Computed values

Crystal, Symmetry, Theory, Result
La2Pd3GaSn4, No. 115, r²SCAN, NN Pd–Sn separation 2.60 Å; NN Ga–Sn separation 2.73 Å; NN La–Sn separation 3.45 Å
HfNb5, No. 65, r²SCAN, smallest niobium–niobium separation d_min 2.80 Å; NN Hf–Nb separation 2.93 Å
Tl4Sc3NpSe8, R-3m, r2SCAN+rVV10, NN Sc–Se separation 2.74 Å; NN Np–Se separation 2.88 Å; NN Tl–Se separation 3.18 Å
MgPdGa, P-62m, r²SCAN, NN Pd–Ga separation 2.63 Å; NN Mg–Pd separation 2.77 Å
Rb4PaU3S8, R-3m, r2SCAN+rVV10, NN Pa–S separation 2.79 Å; NN U–S separation 2.82 Å; NN Rb–S separation 3.29 Å
Cu6GaAl, Pmm2, r²SCAN, smallest copper–copper separation d_min 2.56 Å; NN Cu–Al separation 2.57 Å; NN Cu–Ga separation 2.57 Å
EuCl4, C2/m, r2SCAN+rVV10, smallest chlorine–chlorine separation d_min 2.00 Å; NN Eu–Cl separation 2.70 Å
Co2MnS4, P4122, r²SCAN, NN Co–S separation 2.22 Å; NN Mn–S separation 2.38 Å
NaBC, P-6m2, r²SCAN, NN B–C separation 1.62 Å; NN Na–B separation 2.64 Å
CaSeO3·6H2O, No. 146, r2SCAN+rVV10, NN H–O separation 0.98 Å; NN Se–O separation 1.71 Å; NN Ca–O separation 2.30 Å
La5CuGa4, No. 123, r²SCAN, NN La–Cu separation 3.20 Å; NN La–Ga separation 3.22 Å
BaSrIrSi, No. 160, r2SCAN+rVV10, NN Ir–Si separation 2.41 Å; NN Sr–Si separation 3.21 Å; NN Ba–Ir separation 3.31 Å
Li2Mg2Rh2InGa, P-4m2, r²SCAN, NN Mg–Rh separation 2.65 Å; NN Rh–Ga separation 2.65 Å; NN Li–Mg separation 2.66 Å; NN Li–In separation 2.77 Å
TlYSnBr6, No. 163, r2SCAN+rVV10, NN Y–Br separation 2.80 Å; NN Sn–Br separation 2.96 Å; NN Tl–Br separation 3.27 Å
Ti2Nb3Mo2, No. 12, r²SCAN, NN Nb–Mo separation 2.68 Å; NN Ti–Mo separation 2.71 Å
Pd13Cu2, P-1, r²SCAN, NN Pd–Cu separation 2.68 Å; smallest palladium–palladium separation d_min 2.69 Å
Hf3Rh5, No. 55, r²SCAN, NN Hf–Rh separation 2.63 Å
Na3LiNp2O6, No. 2, r²SCAN, NN Li–O separation 2.21 Å; NN Np–O separation 2.23 Å; NN Na–O separation 2.37 Å
Ta3Nb4Au2, No. 12, r²SCAN, NN Ta–Nb separation 2.78 Å; NN Ta–Au separation 2.86 Å
Pd8Pt, No. 139, r²SCAN, smallest palladium–palladium separation d_min 2.76 Å; NN Pd–Pt separation 2.76 Å
Ba2EuV2O8, No. 166, r²SCAN, NN V–O separation 1.69 Å; NN Ba–O separation 2.51 Å; NN Eu–O separation 2.63 Å
Mo4BeB3, No. 25, r²SCAN, smallest boron–boron separation d_min 1.86 Å; NN Be–B separation 1.92 Å; NN Mo–B separation 2.33 Å; NN Mo–Be separation 2.34 Å
Cs2Cu2VTe4, No. 21, r2SCAN+rVV10, NN V–Te separation 2.58 Å; NN Cu–Te separation 2.60 Å; NN Cs–Te separation 3.85 Å
Ba2AgN, R3m, r2SCAN+rVV10, NN Ba–N separation 2.74 Å; NN Ba–Ag separation 3.46 Å
CePu2Br6, C2/m, r2SCAN+rVV10, NN Pu–Br separation 2.95 Å; NN Ce–Br separation 3.00 Å
NbWMo2B4, No. 38, r²SCAN, smallest boron–boron separation d_min 1.84 Å; NN Mo–B separation 2.32 Å; NN W–B separation 2.33 Å; NN Nb–B separation 2.36 Å
C16H15BrCl3NO2, No. 2, r2SCAN+rVV10, NN H–O separation 0.98 Å; NN H–N separation 1.02 Å; NN C–H separation 1.08 Å; NN C–O separation 1.23 Å; smallest carbon–carbon separation d_min 1.34 Å; NN C–N separation 1.37 Å
TiWCr2, No. 225, r²SCAN, NN Ti–Cr separation 2.62 Å; NN W–Cr separation 2.62 Å
CaCu2S2, No. 141, r²SCAN, NN Cu–S separation 2.15 Å; NN Ca–S separation 2.82 Å
Mg2In5Bi, No. 55, r²SCAN, NN Mg–Bi separation 3.19 Å; smallest indium–indium separation d_min 3.21 Å; NN Mg–In separation 3.21 Å
Fe3Zn, No. 221, r²SCAN, smallest iron–iron separation d_min 2.58 Å; NN Fe–Zn separation 2.58 Å
CoAuTe4, No. 10, r2SCAN+rVV10, NN Co–Te separation 2.56 Å; NN Au–Te separation 2.70 Å